Compound & Space group & Theory & Result \\
\hline
CaPt3Cu2 & No. 191 & DFT-HSE06 & unit-cell volume 102.6 Å³; number of formula units Z 1 \\
SnGeSi & C2/m & PET-OMat-S (machine-learned potential) & unit-cell volume (12 atoms) 314.9 Å³ \\
HfZrTi2Si4 & Pm & DFT-PBE & unit-cell volume 130.2 Å³; number of atoms in the cell 8 \\
Sc6AlGaO & No. 129 & DFT-r2SCAN & unit-cell volume (18 atoms) 339.1 Å³ \\
MnIrGe2 & No. 191 & DFT-PBEsol & unit-cell volume 190.1 Å³; number of atoms in the cell 12 \\
M'-YTaO4 & P2/c & revTPSS & unit-cell volume (Z = 2) 147.8 Å³; volume per atom 12.32 Å³ \\
PtRh2Al3 & No. 65 & DFT-PBE & unit-cell volume (Z = 2) 167.1 Å³ \\
LaFeNiAs2 & No. 119 & DFT-r2SCAN & unit-cell volume (10 atoms) 182.0 Å³ \\
PtScTe & No. 164 & DFT-r2SCAN & unit-cell volume (Z = 2) 162.4 Å³ \\
ZrSSe & No. 160 & optB88-vdW & unit-cell volume (hexagonal axes) 218.0 Å³; number of formula units Z 3 \\
TiSn2Pt2S10 & No. 156 & rev-vdW-DF2 & unit-cell volume 304.8 Å³; number of formula units Z 1; volume per atom 20.32 Å³ \\
Ca2FeMoBi4 & P-4m2 & DFT-PBE & unit-cell volume 212.7 Å³; number of atoms in the cell 8 \\